First-principles data

Calculations on A15 Mo₃Ir with DFT (PBEsol) yield a formation energy of -0.10 eV/atom.